Computed values

We ran N12 on BeCu2SiTe4 (I-42m, No. 121) and found that its calculated HOMO-LUMO energy gap ΔE_HL is 0.165 eV.

When a neutral Si vacancy (site 5 of 6) in Si8CGe7 (Cm) (32-atom cell) is calculated with PBEsol, the calculated HOMO-LUMO energy gap ΔE_HL is 0.000 eV.

When cadmium-site tantalum (TaCd) in tetragonal CdCu2GeSe4 (1 of 4 replaced) is calculated with HSE06, the calculated HOMO-LUMO energy gap ΔE_HL is 0.000 eV.

We ran HSE06 on scandium-site titanium (TiSc) in In2N3Sc (P-3m1, No. 164) (1 of 4 replaced) and found that its calculated HOMO-LUMO energy gap ΔE_HL is 1.040 eV, its net magnetic moment of the simulation cell (spin only) is 1 μB and its maximum local spin moment is 0.775 μB.

When tin-site gallium (GaSn) in F2H2Sn (P2_1, No. 4) (1 of 6 replaced) is calculated with HSE06+D3(BJ), the calculated HOMO-LUMO energy gap ΔE_HL is 2.093 eV and the net magnetic moment of the simulation cell (spin only) is 1 μB.

When a neutral strontium vacancy (VSr) (site 2 of 2) in Cu2O8Sr5 (I4/mmm, No. 139) (45-atom supercell) is calculated with DD-RSH-CAM, the calculated HOMO-LUMO energy gap ΔE_HL is 1.021 eV, the net magnetic moment of the simulation cell (spin only) is 2 μB and the maximum local spin moment is 0.601 μB.

We ran LDA+U+SOC on rhombohedral Bi2Se3 and found that its calculated HOMO-LUMO energy gap ΔE_HL is 0.194 eV.

When antimony-site tellurium (TeSb) (site 1 of 7) in Ga5In2Sb7 (Cm, No. 8) (doped with 14.3% tellurium) is calculated with HSE06, the calculated HOMO-LUMO energy gap ΔE_HL is 0.000 eV.

When In7GaAs8 (Cm) is calculated with rev-vdW-DF2, the calculated HOMO-LUMO energy gap ΔE_HL is 0.000 eV.